Crystal & Symmetry & System & Theory & Remark & Midgap formation energy [eV] \\
\hline
MgCd2S3 & Imm2 & V on Mg's site, in the growth that favours it most & r2SCAN with HSE06 band edges & - & 0.47 \\
HfMo$_2$O$_8$ (hafnium molybdate) & P$\bar{3}$1c & Cl atom occupying an O lattice site (Cl$_{O}$), 12i site at (0.05, 0.36, 0.8), under the growth conditions most favorable for the defect & r2SCAN+rVV10 with HSE06 band edges & further charges may be stable & 0.20 \\
BaGeTeO$_6$ & P312 & Te self-interstitial (Te$_{i}$), at the allowed chemical potentials that minimize its formation energy & r2SCAN with HSE06 band edges & - & 3.63 \\
AgMoO2(PO4) & P21/c & Cl on O's site, site 4e at 0.04 0.16 0.76, in the growth that favours it most & r2SCAN with HSE06 band edges & - & 0.56 \\
Ca$_4$Al$_2$Si$_2$O$_{11}$ & C2 & Al on the Ca site (Al$_{Ca}$), 4c site (0.24, 0.51, 0.22), most favorable growth conditions for this defect & r2SCAN with HSE06 band edges & - & 1.91 \\
Dy$_2$ZnS$_4$ & Pnma & S on the Zn site (S$_{Zn}$), at the allowed chemical potentials that minimize its formation energy & r2SCAN with HSE06 band edges & - & 1.09 \\
Hf$_2$N$_2$S & Immm & F atom occupying a S lattice site (F$_{S}$), at the allowed chemical potentials that minimize its formation energy & r2SCAN with HSE06 band edges & - & 0.99 \\
ScRhF$_6$ & R$\bar{3}$ & O atom occupying a F lattice site (O$_{F}$), at the allowed chemical potentials that minimize its formation energy & r2SCAN with HSE06 band edges & - & 1.45 \\